Calculated properties

crystal & symmetry & method & remark & result \\
\hline
ZnCd3SeS2Te & Cm & PBEsol & - & unit cell volume 419.8 Å³; number of atoms in the cell 16 \\
rhombohedral KSnF$_{3}$ & R-3, no. 148 & PBEsol & - & unit-cell volume (hexagonal axes) 572.4 Å³; number of formula units Z 6; volume per atom 19.08 Å³ \\
cubic MgAg$_{2}$In & Fm-3m, no. 225 & PBEsol & - & cell volume V 292.4 Å³; number of atoms in the cell 16 \\
orthorhombic HoLuSc$_{2}$O$_{6}$ & Amm2, no. 38 & optB86b-vdW & - & volume of the unit cell (Z = 2) 232.8 Å³ \\
rhombohedral SrLa$_{2}$ZrO$_{6}$ & R3, no. 146 & WC & - & cell volume (hexagonal axes) 472.8 Å³; number of atoms in the cell 30 \\
rhombohedral BiNF & R3m, no. 160 & r2SCAN+rVV10 & - & volume of the unit cell (hexagonal axes) 264.1 Å³; number of atoms in the cell 18; volume per atom 14.67 Å³ \\
CsNiHfF7 & Cmcm & PBE+U & - & cell volume 620.4 Å³; number of atoms in the cell 40; volume per atom 15.51 Å³ \\
Cs2PtAs2 & Cmcm & PBE & - & cell volume V (20 atoms) 685.6 Å³ \\
monoclinic W$_{4}$Se$_{7}$Te & Pm, no. 6 & GFN1-xTB (tight binding) & - & unit cell volume 226.7 Å³; number of formula units Z 1; volume per atom 18.89 Å³ \\
Zr3IrPt2Al3 & P-62m & r2SCAN & - & conventional cell volume 158.7 Å³; number of formula units Z 1 \\
CsAuI2Cl & I4/mmm & PBE & - & cell volume (20 atoms) 829.2 Å³ \\
hexagonal Li$_{8}$GeO$_{6}$ & P6$_{3}$cm, no. 185 & r2SCAN & - & volume of the conventional unit cell 276.8 Å³; number of formula units Z 2 \\
MoSi2-type Hf$_{2}$Cu & - & PBEsol & - & unit cell volume (Z = 2) 108.1 Å³ \\
TiV2As & I4/mcm & PBE & - & conventional cell volume 468.8 Å³; number of atoms in the cell 32 \\
tetragonal LaRhSbO & P4/nmm, no. 129 & r2SCAN & - & unit cell volume (Z = 2) 161.4 Å³ \\
BaCu2B2O6 & I4/mcm & PBE & not the ground state & unit-cell volume (44 atoms) 628.3 Å³; volume per atom 14.28 Å³ \\
LiN3 & C2/m & AM05 & - & unit-cell volume 89.44 Å³; number of formula units Z 2 \\
HfTa2C3 & Immm & PBE & - & volume of the unit cell 139.2 Å³; number of formula units Z 2; volume per atom 11.60 Å³ \\
rhombohedral Sn$_{2}$S$_{3}$Se & R-3m, no. 166 & PBE & - & cell volume V (hexagonal axes, 36 atoms) 927.9 Å³ \\
rhombohedral Re$_{2}$O$_{7}$ & R-3, no. 148 & r2SCAN & - & unit cell volume (hexagonal axes, 27 atoms) 426.1 Å³ \\
TiNb2CN2 & I4/mmm & PBEsol & - & volume of the conventional unit cell (12 atoms) 124.6 Å³ \\
ZnGaON & Pmn21 & r2SCAN & - & unit cell volume 96.64 Å³; number of formula units Z 2; volume per atom 12.08 Å³ \\
Pt2Au2IrO5 & Pmn21 & r2SCAN & - & volume of the conventional unit cell 502.8 Å³; number of atoms in the cell 40; volume per atom 12.57 Å³ \\
rhombohedral Li$_{2}$Mg$_{2}$In & R-3m, no. 166 & PBEsol & - & conventional cell volume (hexagonal axes) 299.7 Å³; number of formula units Z 3 \\
hexagonal ZrTiMo$_{2}$S$_{8}$ & P-6m2, no. 187 & rev-vdW-DF2 & - & volume of the conventional unit cell 229.4 Å³; number of formula units Z 1 \\
hexagonal Mg$_{2}$ZrZn$_{6}$ & P6/mmm, no. 191 & r2SCAN & - & conventional cell volume (Z = 1) 149.8 Å³ \\
hexagonal Ba$_{2}$TlPCl$_{2}$ & P-6m2, no. 187 & PBEsol & - & cell volume (6 atoms) 199.6 Å³; volume per atom 33.27 Å³ \\
orthorhombic CuAlF$_{4}$ & Cmmm, no. 65 & LDA & - & cell volume V 131.8 Å³; number of atoms in the cell 12 \\
WO2Cl2 & Cmcm & SCAN+rVV10 & - & volume of the unit cell 408.9 Å³; number of atoms in the cell 20; volume per atom 20.45 Å³ \\
orthorhombic HfZrMoSi$_{2}$ & Cmmm, no. 65 & OFR2 & - & volume of the unit cell 332.4 Å³; number of atoms in the cell 20 \\
monoclinic HfPtSSe$_{3}$ & Pm, no. 6 & PBE+D3(BJ) & - & conventional cell volume 128.3 Å³; number of atoms in the cell 6 \\
NbReS4 & R3m & r2SCAN+D3(BJ) & - & unit cell volume (hexagonal axes) 326.4 Å³; number of formula units Z 3; volume per atom 18.13 Å³ \\